NaRu₃Si₂ in P6/mmm, hexagonal by PET-OMat-S (machine-learned potential) → unit-cell volume 97.06 Å³, number of atoms in the cell 6
Fe₆ZnGe in P4/mmm, tetragonal by DFT-HSE06 (remark: doubtful: it relaxed to a cell whose proportions differ from the given one's by over 8%) → conventional cell volume 103.3 Å³, number of formula units Z 1, volume per atom 12.91 Å³
MnCo2Ni9 in P4/mmm by DFT-HSE06 → unit cell volume (Z = 1) 136.0 Å³, volume per atom 11.33 Å³
Ce₄CuPt₃In₂ in Amm2, orthorhombic by MS1 → cell volume V 443.2 Å³, number of formula units Z 2, volume per atom 22.16 Å³
GdOs3B2 in P6/mmm by DFT-r2SCAN → cell volume V (6 atoms) 80.40 Å³, volume per atom 13.40 Å³
Bi₂CrCoO₆ in P4mm, tetragonal by DFT-PBEsol → unit cell volume 113.3 Å³, number of formula units Z 1
LiTi₂O₄ in Imm2, orthorhombic by DFT-PBEsol → cell volume V 137.0 Å³, number of atoms in the cell 14
Be₃Al₄As₄Te₃ in P6₃, hexagonal by DFT-HSE06 → unit cell volume 635.0 Å³, number of formula units Z 2
BaCa₆ in I4/mmm, tetragonal by DFT-r2SCAN → unit-cell volume 649.2 Å³, number of formula units Z 2, volume per atom 46.37 Å³
Mg₂Au in C2/m, monoclinic by PET-MAD-S 1.6 (machine-learned potential) → volume of the conventional unit cell (Z = 2) 111.1 Å³
MoAl in P6̄m2, hexagonal by MACE-MPA-0 (machine-learned potential) → conventional cell volume 31.07 Å³, number of formula units Z 1
ZnSc₂SnO₆ in R3, rhombohedral by DFT-PBEsol → cell volume (hexagonal axes) 347.3 Å³, number of atoms in the cell 30
Cu₂ZnTiS₄ in I4̄, tetragonal by HSE12s → unit cell volume (16 atoms) 310.2 Å³, volume per atom 19.39 Å³
Ga₄O₃(AsO₄)₂ in P1, triclinic by r²SCAN+D4 → conventional cell volume (17 atoms) 230.4 Å³
Mg2ZnO3 in Immm by DFT-r2SCAN → unit cell volume 125.7 Å³, number of atoms in the cell 12
Zr4Al2S in Amm2 by r²SCAN+rVV10 → unit cell volume (14 atoms) 281.7 Å³